Calculated properties

nickel-molybdenum-silicon metallic glass (56 at.% Ni, 21 at.% Mo and 23 at.% Si)
functional: r2SCAN meta-GGA
remark: a learned potential made the glass
phonon contribution to the entropy at 300 K: 3.38 k_B per atom
E_ZPE: 40.7 meV atom⁻¹

a-SnGe5SbTe3
functional: r2SCAN+rVV10
remark: a learned potential made the glass
phonon contribution to the entropy at 300 K: 5.17 k_B per atom
E_ZPE: 23.4 meV atom⁻¹

nickel-tantalum metallic glass (51 at.% Ni and 49 at.% Ta)
functional: r2SCAN meta-GGA
remark: a learned potential made the glass
phonon contribution to the entropy at 300 K: 4.22 k_B per atom
E_ZPE: 29.8 meV atom⁻¹

a-Zr20.8La15.1O64.2
functional: r2SCAN+rVV10
remark: a learned potential made the glass
phonon contribution to the entropy at 300 K: 2.65 k_B per atom
E_ZPE: 60.0 meV atom⁻¹

a-BN:H (38 at.% B, 38 at.% N and 24 at.% H, 3.210 g/cm3)
functional: r2SCAN+rVV10
remark: a learned potential made the glass; the glass is under strong stress
phonon contribution to the entropy at 300 K: 0.433 k_B per atom
E_ZPE: 204 meV atom⁻¹

a-Hf34.9Al1.9Si1.9O30.6N30.6
functional: r2SCAN+rVV10
remark: a learned potential made the glass
phonon contribution to the entropy at 300 K: 2.41 k_B per atom
E_ZPE: 70.6 meV atom⁻¹

amorphous Mo59Ta41
functional: r2SCAN meta-GGA
remark: a learned potential made the glass
phonon contribution to the entropy at 300 K: 4.38 k_B per atom
E_ZPE: 27.6 meV atom⁻¹

a-SiC:H (32 at.% Si, 38 at.% C and 30 at.% H, 2.002 g/cm3)
functional: r2SCAN+rVV10
remark: a learned potential made the glass
phonon contribution to the entropy at 300 K: 1.048 k_B per atom
E_ZPE: 153 meV atom⁻¹

a-Hf25.3Ge8O66.7
functional: r2SCAN+rVV10
remark: a learned potential made the glass
phonon contribution to the entropy at 300 K: 2.41 k_B per atom
E_ZPE: 70.2 meV atom⁻¹

a-Ga18.2Hf18.2O63.6
functional: r2SCAN+rVV10
remark: a learned potential made the glass
phonon contribution to the entropy at 300 K: 2.41 k_B per atom
E_ZPE: 68.9 meV atom⁻¹

a-Si29.2Ca3.1B2.4O65.2
functional: r2SCAN+rVV10
remark: a learned potential made the glass
phonon contribution to the entropy at 300 K: 1.74 k_B per atom
E_ZPE: 103 meV atom⁻¹

a-Si3N2OH4 (2.102 g/cm3)
functional: r2SCAN+rVV10
remark: a learned potential made the glass
phonon contribution to the entropy at 300 K: 1.23 k_B per atom
E_ZPE: 156 meV atom⁻¹

a-Ta11.6Nb9.3Hf5.4Ge3.6O70.1
functional: r2SCAN+rVV10
remark: a learned potential made the glass
phonon contribution to the entropy at 300 K: 2.41 k_B per atom
E_ZPE: 72.1 meV atom⁻¹

a-Si22.8Al6P4.7O66.4
functional: r2SCAN+rVV10
remark: a learned potential made the glass
phonon contribution to the entropy at 300 K: 1.72 k_B per atom
E_ZPE: 103 meV atom⁻¹

amorphous Mo58Ti16Al14Nb12
functional: r2SCAN meta-GGA
remark: a learned potential made the glass; some cells are partly ordered
phonon contribution to the entropy at 300 K: 3.78 k_B per atom
E_ZPE: 34.8 meV atom⁻¹

a-Bi12Ti2.5Te20.8O64.7
functional: r2SCAN+rVV10
remark: a learned potential made the glass
phonon contribution to the entropy at 300 K: 3.13 k_B per atom
E_ZPE: 58.1 meV atom⁻¹

amorphous Al75W25
functional: r2SCAN meta-GGA
remark: a learned potential made the glass; some cells are partly ordered
phonon contribution to the entropy at 300 K: 3.27 k_B per atom
E_ZPE: 43.5 meV atom⁻¹

iron-cobalt-tantalum-boron metallic glass (49 at.% Fe, 27 at.% Co, 18 at.% Ta and 6 at.% B)
functional: r2SCAN meta-GGA
remark: a learned potential made the glass
phonon contribution to the entropy at 300 K: 3.68 k_B per atom
E_ZPE: 37.5 meV atom⁻¹

amorphous Fe67B25Hf8
functional: r2SCAN meta-GGA
remark: a learned potential made the glass
phonon contribution to the entropy at 300 K: 3.01 k_B per atom
E_ZPE: 51.0 meV atom⁻¹

amorphous Hf74Al18La8 oxide
functional: r2SCAN+rVV10
remark: a learned potential made the glass
phonon contribution to the entropy at 300 K: 2.38 k_B per atom
E_ZPE: 69.8 meV atom⁻¹

amorphous Si77Zr23 oxide
functional: r2SCAN+rVV10
remark: a learned potential made the glass
phonon contribution to the entropy at 300 K: 1.86 k_B per atom
E_ZPE: 96.1 meV atom⁻¹

iron-cobalt-boron-phosphorus metallic glass (56 at.% Fe, 20 at.% Co, 16 at.% B and 8 at.% P)
functional: r2SCAN meta-GGA
remark: a learned potential made the glass
phonon contribution to the entropy at 300 K: 3.07 k_B per atom
E_ZPE: 47.7 meV atom⁻¹

amorphous gallium-germanium-selenium (19 at.% Ga, 47 at.% Ge and 34 at.% Se)
functional: r2SCAN+rVV10
remark: a learned potential made the glass
phonon contribution to the entropy at 300 K: 4.43 k_B per atom
E_ZPE: 29.3 meV atom⁻¹

amorphous Ga75Fe18.8Co6.2
functional: r2SCAN meta-GGA
remark: a learned potential made the glass
phonon contribution to the entropy at 300 K: 4.40 k_B per atom
E_ZPE: 29.2 meV atom⁻¹

amorphous Hf59Al41 oxynitride with 49% N
functional: r2SCAN+rVV10
remark: a learned potential made the glass
phonon contribution to the entropy at 300 K: 2.13 k_B per atom
E_ZPE: 76.9 meV atom⁻¹

a-Al16.6Y14.6Hf7.3O61.5
functional: r2SCAN+rVV10
remark: a learned potential made the glass
phonon contribution to the entropy at 300 K: 2.16 k_B per atom
E_ZPE: 74.2 meV atom⁻¹

amorphous germanium-arsenic-tellurium-selenium (32 at.% Ge, 20 at.% As, 20 at.% Te and 28 at.% Se)
functional: r2SCAN+rVV10
remark: a learned potential made the glass
phonon contribution to the entropy at 300 K: 4.96 k_B per atom
E_ZPE: 25.9 meV atom⁻¹

amorphous Ge40Se60
functional: r2SCAN+rVV10
remark: a learned potential made the glass
phonon contribution to the entropy at 300 K: 4.79 k_B per atom
E_ZPE: 27.7 meV atom⁻¹

a-SiN:H (36 at.% Si, 34 at.% N and 30 at.% H, 2.530 g/cm3)
functional: r2SCAN+rVV10
remark: a learned potential made the glass
phonon contribution to the entropy at 300 K: 1.113 k_B per atom
E_ZPE: 146 meV atom⁻¹

a-Zr31.7Ti1.7O66.7
functional: r2SCAN+rVV10
remark: a learned potential made the glass
phonon contribution to the entropy at 300 K: 2.20 k_B per atom
E_ZPE: 68.9 meV atom⁻¹

a-Ta12.5Zr12.5Ge6.2O68.8
functional: r2SCAN+rVV10
remark: a learned potential made the glass
phonon contribution to the entropy at 300 K: 2.33 k_B per atom
E_ZPE: 72.1 meV atom⁻¹

cobalt-zirconium-iron-boron metallic glass (82 at.% Co, 7 at.% Zr, 5 at.% Fe and 6 at.% B)
functional: r2SCAN meta-GGA
remark: a learned potential made the glass; some cells are partly ordered
phonon contribution to the entropy at 300 K: 3.54 k_B per atom
E_ZPE: 38.5 meV atom⁻¹